AlB2-type YB$_2$; DFT (LDA); cell volume 34.58 Å³; number of atoms in the cell 3
Ru$_2$Al$_2$Si (I4/mmm); DFT-r2SCAN; volume of the conventional unit cell 131.0 Å³; number of formula units Z 2